Computed values

crystal & symmetry & lab value & functional & result \\
\hline
CsCrF4 & P-62m & - & DFT (PBE) & calculated density 3.98 g/cm³; energy above the convex hull of competing phases -23 meV atom⁻¹; cohesive energy 4.35 eV atom⁻¹ \\
Li2AgI3 & P-3m1 & - & optB86b-vdW & calculated density 5.13 g/cm³; energy above the convex hull of competing phases 14 meV atom⁻¹ \\
ZrB2 & Pm-3m & ZrB2 (P6/mmm): density = 6.09 g/cm³ (X-ray density), cohesive energy = 484.15 kcal/mol (derived from formation enthalpy at 298 K) & r2SCAN meta-GGA & calculated density 5.59 g/cm³; energy above the convex hull of competing phases 1146 meV atom⁻¹; cohesive energy 5.94 eV atom⁻¹; electronic density of states at the Fermi level N(E$_{F}$) 0.41 per eV per atom \\
RbAg$_{2}$VSe$_{4}$ & Pma2 & - & r2SCAN+rVV10 & calculated density 4.56 g/cm³; cohesive energy 3.53 eV atom⁻¹ \\